Formula, Space group, Case, Method, Formation energy with Fermi level at valence band top (charge 0) [eV]
Ga₂Te₅, "I4/m, #87", "Te-site Se (SeTe), 8h site at (0.19, 0.33, 0), under the most favorable growth conditions for the defect", r2SCAN+rVV10 with HSE06 band edges, 0.16